compound  space group  method  remark  result
ThOs$_2$Si$_2$  I4/mmm  rev-vdW-DF2  -  unit cell volume (Z = 2) 173.9 Å³
W$_6$Co$_6$As  R-3m  r²SCAN  -  unit cell volume (hexagonal axes, Z = 3) 495.7 Å³
ScRhSi  Pnma  r²SCAN+rVV10  -  unit cell volume 189.6 Å³; number of formula units Z 4
PbZrO$_3$  Amm2  SevenNet-l3i5 (machine-learned potential)  -  unit cell volume (10 atoms) 152.4 Å³
Hg$_2$In$_2$Se$_5$  C2  r²SCAN+rVV10  -  unit cell volume 511.6 Å³; number of atoms in the cell 18; volume per atom 28.42 Å³
AuAg2In  P-3m1  PET-MAD-S 1.6 (machine-learned potential)  -  unit cell volume 75.18 Å³; number of formula units Z 1
MoFeGa  I4mm  r²SCAN  doubtful  unit cell volume 77.96 Å³; number of formula units Z 2
Sc$_5$Ru$_{19}$P$_{12}$  P-62m  r²SCAN  -  unit cell volume (36 atoms) 513.7 Å³
Al$_3$Pb  Pm-3m  EAM (force field)  -  unit cell volume (4 atoms) 86.14 Å³
Sc2H3P3O9  P63/m  GGA-PBE  -  unit cell volume (Z = 2) 493.1 Å³
AgAlS$_2$  Ibam  r²SCAN+D4  -  unit cell volume (16 atoms) 330.6 Å³
Ti$_4$SiC$_2$  Cmcm  GGA-PBEsol  -  unit cell volume (28 atoms) 347.9 Å³; volume per atom 12.43 Å³